Simulation summary

Q: What does HSE06 hybrid DFT give for V2OF5 (space group P1)?
A: The calculated minimum vertical gap between the valence and conduction bands is 2.90 eV.

Q: What does HSE06 hybrid DFT give for KAmO5C (space group P63/mmc)?
A: The calculated minimum vertical gap between the valence and conduction bands is 2.56 eV.

Q: What does r2SCAN+U give for NpNiRa2O6 (space group Fm-3m)?
A: The calculated minimum vertical gap between the valence and conduction bands is 2.34 eV and the calculated E_gap with SO coupling is 1.99 eV.

Task: estimate the HSE06 hybrid DFT result for Sr8As5I (space group I-4).
Answer: calculated minimum vertical gap between the valence and conduction bands 2.13 eV, calculated E_gap with SO coupling 2.04 eV and calculated smallest same-k valence-to-conduction gap with SOC 2.04 eV

Task: estimate the HSE06 hybrid DFT result for Ca4AsS2Cl (space group I4/mmm).
Answer: calculated minimum vertical gap between the valence and conduction bands 2.25 eV and calculated E_gap with SO coupling 2.17 eV

Task: estimate the r2SCAN meta-GGA result for VMg2Y3S8 (space group R-3m).
Answer: calculated minimum vertical gap between the valence and conduction bands 0.77 eV

Task: estimate the HSE06 hybrid DFT result for C13H11CuN3O2S (space group P-1).
Answer: calculated minimum vertical gap between the valence and conduction bands 3.43 eV

Q: What does HSE06 hybrid DFT give for Cu3Te2O6Br2 (space group C2/m)?
A: The calculated minimum vertical gap between the valence and conduction bands is 3.29 eV and the calculated E_gap with SO coupling is 3.04 eV.